Rb3Y(BO3)2 (P-3m1, trigonal) by r2SCAN => band gap E_g neglecting spin-orbit coupling (r2SCAN) 3.30 eV
Cs3PbCd2Br9 (P-3m1, trigonal) by r2SCAN => band gap E_g neglecting spin-orbit coupling (r2SCAN) 1.82 eV
Ba4P2Se (I41/amd, tetragonal) by r2SCAN => band gap E_g neglecting spin-orbit coupling (r2SCAN) 1.11 eV
Rb5KBr6 (C2/m, monoclinic) by r2SCAN => band gap E_g neglecting spin-orbit coupling (r2SCAN) 4.99 eV
ZnInAlSe4 (I-4, tetragonal) by r2SCAN => band gap E_g neglecting spin-orbit coupling (r2SCAN) 1.90 eV
YNb2O5N (P1, triclinic) by r2SCAN => band gap E_g neglecting spin-orbit coupling (r2SCAN) 2.81 eV
C17H11IN6 (Cc, monoclinic) by r2SCAN => band gap E_g neglecting spin-orbit coupling (r2SCAN) 1.47 eV
Rb2NaInI4 (P2/m, monoclinic) by r2SCAN => band gap E_g neglecting spin-orbit coupling (r2SCAN) 3.03 eV
C26H31NO3 (P1, triclinic) by r2SCAN => band gap E_g neglecting spin-orbit coupling (r2SCAN) 4.32 eV
Na2TlYBr6 (R3, rhombohedral) by r2SCAN => band gap E_g neglecting spin-orbit coupling (r2SCAN) 4.20 eV
Na2BaSnS4 (I-42m, tetragonal) by r2SCAN => band gap E_g neglecting spin-orbit coupling (r2SCAN) 3.07 eV; vs measured: Na2BaSnS4 (tetragonal, I-42d): band gap 3.27 eV (single crystal)
KNaMgH4 (Cmcm, orthorhombic) by r2SCAN => band gap E_g neglecting spin-orbit coupling (r2SCAN) 4.01 eV